Calculated properties

Task: estimate the r2SCAN result for Zr6Ge2Si [P-62m, hexagonal].
Answer: interband ε2 (3 eV) 14 and interband ε2 (5 eV) 8.2

Task: estimate the r2SCAN result for Mg3HfPd4 [I4/mmm, tetragonal].
Answer: quadrupole coupling size (Pd) 56.7 MHz and highest NQR line (Pd) 16.6 MHz

Task: estimate the PBEsol result for CrPt4CoP [P4/mmm] (remark: doubtful).
Answer: volume 14 Å³/atom

Task: estimate the r2SCAN result for C14H19BO4 [P21, monoclinic].
Answer: r2SCAN gap without the coupling 4.09 eV

Q: What does r2SCAN give for Ba2Au3AlSn4 [P-4m2, tetragonal]?
A: The electrons per atom (filled shells, Sn 5s) is 1.6, the band centre from the Fermi level (filled shells, Sn 5s) is -7.38 eV, the electrons per atom (filled shells, Sn 5p) is 3.1 and the band centre from the Fermi level (filled shells, Sn 5p) is -2.91 eV.

Task: estimate the r2SCAN result for Ho4N2S3 [C2/m].
Answer: electrons per atom (filled shells, Ho 5d) 1.6, band centre from the valence band top (filled shells, Ho 5d) -2.31 eV, electrons per atom (filled shells, N 2p) 4.1, band centre from the valence band top (filled shells, N 2p) -1.28 eV, electrons per atom (filled shells, S 3p) 4.8 and band centre from the valence band top (filled shells, S 3p) -2.64 eV

Q: What does PET-OMat, on slabs that it relaxed and DFT didn't give for Dy4UC4 [C2/m, monoclinic]?
A: The mean surface energy of the equilibrium shape, from slabs that a learned potential alone relaxed is 0.74 J/m², the share of the equilibrium shape on its main form of face, from slabs that a learned potential alone relaxed is 37 %, the flatness of the equilibrium shape, from slabs that a learned potential alone relaxed is 1.381, the elongation of the equilibrium shape, from slabs that a learned potential alone relaxed is 1.29 and the sphericity of the equilibrium shape, from slabs that a learned potential alone relaxed is 0.84.

Q: What does r2SCAN+rVV10 give for Y3ScTe4 [Cmmm, orthorhombic]?
A: The nearest neighbours (Sc–Te) is 2.98 Å and the nearest neighbours (Y–Te) is 3.04 Å.

Q: What does rev-vdW-DF2 give for Hf2Zr2S7Se [P3m1, trigonal] (+2% axial strain along [0001] at fixed cross-section)?
A: The mean electron effective mass is 0.61 m_e.

Q: What does r2SCAN give for YbNiSi2 [Cmcm, orthorhombic]?
A: The absorption of a small sphere in water (400 to 700 nm) is 19 μm²/μm³ and the absorption of a small sphere in water (700 to 1350 nm) is 8.2 μm²/μm³.

Task: estimate the r2SCAN result for Y3MgIr2PdZn2 [Amm2, orthorhombic].
Answer: interband ε2 (3 eV) 15 and interband ε2 (5 eV) 6.2

Task: estimate the HSE06 result for HfCoSi [R-3m, rhombohedral] (in the unit cell of VCoSi).
Answer: computed band gap 0.0 eV